{"compound": "V6Mo3Al2Zn", "space_group": "Immm, #71", "method": "r2SCAN+SOC", "electronic density of states near the Fermi level (within about 0.4 eV) [states/eV per atom]": 0.983}
{"compound": "LiCa2ScTe4", "space_group": "P2/m, #10", "method": "r2SCAN+rVV10", "minimum Sc–Te interatomic distance [Å]": 2.93, "minimum Li–Te interatomic distance [Å]": 2.97, "minimum Ca–Te interatomic distance [Å]": 3.12}